Within DFT-r2SCAN, orthorhombic HgMgTe2 (Amm2) is found to have a unit cell volume (32 atoms) of 1108 Å³.
ScNiC2 (P4/nmm) was studied in DFT-PBEsol, where its conventional cell volume equals 79.73 Å³, its number of atoms in the cell equals 8 and its volume per atom equals 9.966 Å³.
tetragonal Ga2NbZn (I-4m2) was studied in DFT-r2SCAN, where its unit cell volume equals 125.0 Å³ and its number of atoms in the cell equals 8.
monoclinic Pb2S3Sn2Te (Cm) was studied in HISS, where its unit cell volume equals 447.9 Å³, its number of formula units Z equals 2 and its volume per atom equals 27.99 Å³.
tetragonal AsGa4P3 (I-42m) was studied in GFN1-xTB (tight binding), where its unit-cell volume equals 365.0 Å³, its number of atoms in the cell equals 16 and its volume per atom equals 22.81 Å³.
Within DFT-PBEsol, cubic AgIn5Se8 (F-43m) is found to have a volume of the unit cell (Z = 4) of 1454 Å³ and a volume per atom of 25.96 Å³.
tetragonal CdS4Zn3 (P-4m2) was studied in Stillinger-Weber (force field), where its unit cell volume (8 atoms) equals 167.6 Å³.
orthorhombic CsF4Sc (Pmmn) was studied in DFT-r2SCAN, where its unit cell volume equals 427.4 Å³ and its number of formula units Z equals 4.
trigonal MoN2V (P312) was studied in optB88-vdW, where its volume of the conventional unit cell (12 atoms) equals 113.2 Å³.
Within DFT-HSE06, Hg3S2Se (R3m) is found to have a unit cell volume (hexagonal axes, Z = 3) of 488.2 Å³ and a volume per atom of 27.12 Å³.
MgZrSn (P4/nmm) was studied in DFT-r2SCAN, where its cell volume V (Z = 2) equals 133.0 Å³.
Within DFT-r2SCAN, tetragonal MnPdPt2 (I4/mmm) is found to have a cell volume V of 119.6 Å³ and a number of formula units Z of 2.
orthorhombic F4Na2V (Cmmm) was studied in r²SCAN+U, where its unit-cell volume equals 195.3 Å³, its number of atoms in the cell equals 14 and its volume per atom equals 13.95 Å³.
Within DFT-r2SCAN, hexagonal GeN2SZr4 (P-6m2) is found to have a conventional cell volume (Z = 1) of 123.5 Å³.
Within DFT-PBEsol, cubic O12PbSr4Zr3 (Im-3m) is found to have a unit cell volume of 571.9 Å³ and a number of formula units Z of 2.
Within revPBE, rhombohedral CoMn (R-3m) (remark: doubtful) is found to have a volume of the conventional unit cell (hexagonal axes, Z = 3) of 64.58 Å³.
NbNi4 (I4/m) was studied in DFT-HSE06, where its conventional cell volume equals 116.8 Å³ and its number of formula units Z equals 2.
rhombohedral Br3SrTl (R3c) was studied in BEEF-vdW, where its cell volume (hexagonal axes) equals 1249 Å³, its number of formula units Z equals 6 and its volume per atom equals 41.62 Å³.
InAlN2 (R-3m) was studied in DFT-r2SCAN, where its cell volume (hexagonal axes) equals 125.3 Å³ and its number of formula units Z equals 3.
Within DFT-PBE, hexagonal B2Sr3V7 (P63/mmc) is found to have a unit cell volume of 444.5 Å³ and a number of formula units Z of 2.
Within DFT-r2SCAN, orthorhombic Ni5P2SnSr (Cmcm) is found to have a unit-cell volume of 536.0 Å³, a number of formula units Z of 4 and a volume per atom of 14.89 Å³.
Within DFT-HSE06, orthorhombic Co2GaY2 (Immm) is found to have a volume of the conventional unit cell of 182.1 Å³ and a number of atoms in the cell of 10.
Within DFT-PBEsol, monoclinic Br3Cl3Li4Na2 (Cm) is found to have a unit cell volume of 595.0 Å³ and a number of formula units Z of 2.
Within SevenNet-l3i5 (machine-learned potential), CoPtSi (P63/mmc) is found to have a unit cell volume of 75.84 Å³ and a number of atoms in the cell of 6.
trigonal Ba2Ca7 (P-31m) was studied in optB88-vdW, where its cell volume V equals 382.4 Å³ and its number of atoms in the cell equals 9.
Within r²SCAN+rVV10, BaCa2As2 (P-3m1) is found to have a volume of the unit cell (Z = 1) of 162.5 Å³ and a volume per atom of 32.50 Å³.
Within DFT-PBEsol, TaNb2CN2 (Immm) is found to have a unit cell volume of 130.0 Å³ and a number of formula units Z of 2.
Within PET-OMat-S (machine-learned potential), hcp Au is found to have a volume of the unit cell of 35.95 Å³, a number of atoms in the cell of 2 and a volume per atom of 17.98 Å³.
orthorhombic IrMnNiSn7 (Fmm2) was studied in DFT-PBE, where its volume of the conventional unit cell equals 1686 Å³, its number of formula units Z equals 8 and its volume per atom equals 21.07 Å³.
Within DFT-PBE, tetragonal CGeSi2 (P-4m2) is found to have a volume of the conventional unit cell (4 atoms) of 61.56 Å³ and a volume per atom of 15.39 Å³.
Within DFT-r2SCAN, hexagonal LiMo2O8Tl3 (P63mc) is found to have a cell volume V of 493.1 Å³ and a number of formula units Z of 2.
Within HISS, rhombohedral Al2W5 (R-3m) is found to have a unit cell volume (hexagonal axes) of 325.2 Å³ and a number of formula units Z of 3.